compound, symmetry, theory, result, expt.
tetragonal Au1 Cu2 P1 S4, I-42m, DFT-r2SCAN, energy above hull 59 meV/atom; cohesive energy 3.55 eV/atom; density 5.49 g/cm³; formation energy with spin-orbit coupling -0.242 eV/atom, -
tetragonal K1 O3, I4/mcm, DFT-r2SCAN, energy above hull 45 meV/atom; cohesive energy 3.01 eV/atom; density 2.21 g/cm³, -
triclinic C16H23NO8, P1, r2SCAN+rVV10, energy above hull 260 meV/atom; cohesive energy 4.60 eV/atom; density 1.47 g/cm³, -
Tl3PbNi2F9, P-3m1, r2SCAN+U, energy above hull 27 meV/atom; density 7.69 g/cm³; formation energy with spin-orbit coupling -2.133 eV/atom, -
Ge(SO4)2, C2/m, r2SCAN+rVV10, energy above hull 91 meV/atom; cohesive energy 4.35 eV/atom; density 3.25 g/cm³, Ge(SO4)2 (phase not stated): density 3.92 g/cm³
V3O5F, Pc, r2SCAN+U, energy above hull 0.0 meV/atom; density 4.55 g/cm³, -
Rb2SrBr4, Pbam, r2SCAN+rVV10, energy above hull 12 meV/atom; cohesive energy 3.54 eV/atom; density 3.58 g/cm³, -
pyrochlore Y2Ge2O7, Fd-3m, DFT-r2SCAN, energy above hull 0.0 meV/atom; cohesive energy 6.12 eV/atom; density 5.93 g/cm³, -
monoclinic Ac1 Br1 N2 O6, C2/c, DFT-r2SCAN, energy above hull 16 meV/atom; cohesive energy 4.37 eV/atom; density 4.47 g/cm³; formation energy with spin-orbit coupling -1.217 eV/atom, -
orthorhombic F3 O1 Rb1 V1, Pbam, r2SCAN+U, energy above hull 2 meV/atom; density 3.61 g/cm³, -
monoclinic Cd1 Cl5 K1 Mn1, C2/c, r2SCAN+U+rVV10, energy above hull 51 meV/atom; density 2.92 g/cm³, -